According to r2SCAN, Bi2CaPd7 (I4/mmm) has an energy above the convex hull of 64 meV/atom, a cohesive energy E_c of 3.87 eV/atom, an electronic density of states at the Fermi level N(E_F) of 0.23 per eV per atom, a γ_bare of 5.5 mJ/(mol K²), a mass per unit volume of 10.37 g/cm3 and an E_form (SOC) of -0.299 eV/atom.

According to r2SCAN, In4Pd2Sr (Pnma) has an energy above the convex hull of 28 meV/atom, a cohesive energy E_c of 3.39 eV/atom, an electronic density of states at the Fermi level N(E_F) of 0.39 per eV per atom, a γ_bare of 6.37 mJ/(mol K²) and a mass per unit volume of 8.01 g/cm3.

At the r2SCAN level, Sc5TiAu6 (Immm) shows an energy above the convex hull of 37 meV/atom, a cohesive energy E_c of 4.55 eV/atom, an electronic density of states at the Fermi level N(E_F) of 0.68 per eV per atom, a γ_bare of 19.1 mJ/(mol K²), a mass per unit volume of 10.56 g/cm3 and an E_form (SOC) of -0.807 eV/atom.

At the r2SCAN level, Am3K2O6 (C2/m) shows an energy above the convex hull of 28 meV/atom, a cohesive energy E_c of 5.05 eV/atom, an electronic density of states at the Fermi level N(E_F) of 0.36 per eV per atom, a γ_bare of 9.3 mJ/(mol K²), a mass per unit volume of 7.31 g/cm3 and an E_form (SOC) of -2.793 eV/atom.

According to r2SCAN, Ga2Sc3 (P4/mbm) has an energy above the convex hull of 47 meV/atom, a cohesive energy E_c of 4.15 eV/atom, an electronic density of states at the Fermi level N(E_F) of 0.67 per eV per atom, a γ_bare of 7.85 mJ/(mol K²) and a mass per unit volume of 4.43 g/cm3.

At the r2SCAN level, RbNa2Si17 (Fd-3m) shows an energy above the convex hull of 0.0 meV/atom, a cohesive energy E_c of 4.16 eV/atom, an electronic density of states at the Fermi level N(E_F) of 0.26 per eV per atom, a γ_bare of 12.4 mJ/(mol K²) and a mass per unit volume of 2.52 g/cm3.

At the r2SCAN level, Rh4Sb3Si (Pm) shows an energy above the convex hull of 59 meV/atom, a cohesive energy E_c of 4.82 eV/atom, an electronic density of states at the Fermi level N(E_F) of 0.34 per eV per atom, a γ_bare of 6.40 mJ/(mol K²), a mass per unit volume of 9.56 g/cm3 and an E_form (SOC) of -0.559 eV/atom.

According to r2SCAN, Ca2Si3Zn (Fmmm) has an energy above the convex hull of 0.0 meV/atom, a cohesive energy E_c of 3.77 eV/atom, an electronic density of states at the Fermi level N(E_F) of 0.34 per eV per atom, a γ_bare of 4.74 mJ/(mol K²) and a mass per unit volume of 3.08 g/cm3.